PBEsol run on K2YO6Br [Fm-3m] finished: volume of the conventional unit cell (40 atoms) = 516.1 Å³
PBEsol run on CoB [Pnma, no. 62] finished: volume of the conventional unit cell (Z = 4) = 60.24 Å³